Computed values

* La8CoCu2 [C2/m]: r²SCAN states at the Fermi level 0.97 per eV per atom
* Sc<sub>2</sub>MnO<sub>4</sub> [Fd-3m, no. 227], (111) facet: r²SCAN surface energy 1.62 J/m2
* BaBi2O4 [C2/m], interstitial Ba: HSE06 (remark: further charges may be stable) transition level above valence band (+2/+1) 3.62 eV, transition level below conduction band (+2/+1) 0.10 eV, transition level above valence band (+1/0) 3.69 eV, transition level below conduction band (+1/0) 0.03 eV
* In<sub>2</sub>Te<sub>2</sub>Se [Cc, no. 9], holes in the valence band: HSE06+SOC Seebeck coefficient at 600 K (doping 1e+18 per cm³) 557 μV/K, Seebeck coefficient at 600 K (doping 1e+19 per cm³) 363 μV/K, Seebeck coefficient at 600 K (doping 1e+20 per cm³) 193 μV/K, Seebeck coefficient at 600 K (doping 1e+21 per cm³) 68 μV/K
* Mo<sub>6</sub>AlNb [P4/mmm, no. 123], biaxially strained by +1.5% in the (001) plane: M11-L density of states within about 0.2 eV of the Fermi level 0.902 states/eV per atom
* Sn<sub>19</sub>Zn<sub>4</sub>Ba<sub>4</sub> [I-43m, no. 217], temperature: 600, bands: hse06, carriers: holes, doping: 19: strained cells' levels (r2SCAN, without spin-orbit coupling) holes' deformation potential 2.4 eV
* BiHgSrNa [F-43m, no. 216], biaxially strained by -4.5% in the (001) plane, cell otherwise fixed: PBEsol+D3(BJ) (remark: doubtful: the gap is so narrow that the bands may be inverted) mean electron mass 0.22 m_e
* Cd<sub>2</sub>Hg<sub>2</sub>MgTe<sub>5</sub> [I-4m2, no. 119], free carriers (electrons): HSE06+SOC highest power factor over relaxation time (300 K) 1.1 ×10¹⁰ W/(m K² s), highest power factor over relaxation time (600 K) 2.9 ×10¹⁰ W/(m K² s), highest power factor over relaxation time (900 K) 5.1 ×10¹⁰ W/(m K² s)